Calculated properties

r2SCAN+rVV10 predicts that NaCa2LaSe4 (space group No. 10) has a me* (DOS) of 0.75 m0, an effective density of states at the conduction band edge at 300 K of 1.6e+19 cm^-3, an E_CB2 − E_CB1 of 1.45 eV, a hole effective mass of 1.1 m0, a valence band DOS mass of 1.4 m0 and an effective density of states in the valence band at 300 K of 4.2e+19 cm^-3.
DFT-HSE06 gives Ge7Si25(001) surface (space group No. 1) (top layer GeSi3, then Ge2Si2, GeSi3 and GeSi3, from the bulk band edges) a valence band maximum below the vacuum level of 5.16 eV.
r2SCAN+rVV10 gives cubic cadmium selenide (110) on a tetragonal silver aluminum telluride (101) substrate, fit 2 an ideal work of separation (W_sep) of 0.406 J/m², a smallest cross-interface atomic separation of 2.39 Å and an interface dipole Δ of -0.0676 eV.
r2SCAN+rVV10 predicts that MgCdTe2 (space group No. 156) has an energy above the ground-state hull of 4 meV per atom, an E_coh per atom of 2.81 eV atom⁻¹, a theoretical density of 4.78 g/cc and a ΔEf with SOC of -0.761 eV atom⁻¹.
DFT-r2SCAN predicts that ZrCu2Ga2 (space group No. 139) has a color coordinate L* of 74, an a* of 1, a b* of 8 and a chroma in the CIE L*a*b* colour space of 8.
r2SCAN+rVV10 gives monoclinic tantalum pentoxide (100) on a trigonal SrMg2Bi2 (0001) substrate an ideal work of separation (W_sep) of 0.76 J/m² and a smallest cross-interface atomic separation of 2.04 Å.
DFT-r2SCAN gives Na2AlGaSe4 (space group I-42m) a highest Γ-point phonon frequency of the simulation cell of 375.2 cm^-1 and a NaAlSe2–NaGaSe2 mixing energy (I4/mcm endmembers as reference) of 1.408 meV per atom.
v2-sregTM predicts that MnIrPt6 (space group No. 139) has a magnetic moment of 0.00 Bohr magnetons per atom.